DFT results

NiAs-type CrTe (P63/mmc) | DFT-HSE06 | lowest optical phonon at the zone centre (negative if imaginary): 47.45 cm⁻¹
InCaGe (P6₃/mmc) | HISS | lowest optical phonon at the zone centre (negative if imaginary): -85.87 cm⁻¹
BaCaCdS3 (Cmcm) | DFT-PBEsol | lowest optical phonon at the zone centre (negative if imaginary): 38.40 cm⁻¹ | mean electronic relative permittivity: 5.612 | long-wavelength refractive index (mean over directions): 2.369
Au₅Pd (Cmmm) | DFT-r2SCAN | lowest optical phonon at the zone centre (negative if imaginary): 70.95 cm⁻¹
Hg₃BeS₄ (I-42m), (001) plane strained biaxially by +0.5% | DFT-HSE06 | lowest optical phonon at the zone centre (negative if imaginary): 34.61 cm⁻¹
CuNiSr₂Sb₂ (P-6m2), (0001) in-plane biaxial strain of +2.4%, no out-of-plane cell relaxation | DFT-PBEsol | lowest optical phonon at the zone centre (negative if imaginary): 58.87 cm⁻¹
Cu₂PtMn (I4/mmm), +1.5% uniaxial deformation along [110] | DFT-r2SCAN | lowest optical phonon at the zone centre (negative if imaginary): 145.7 cm⁻¹
ZnPb₄S₄Se (R3m) | DFT-PBEsol | lowest optical phonon at the zone centre (negative if imaginary): 26.00 cm⁻¹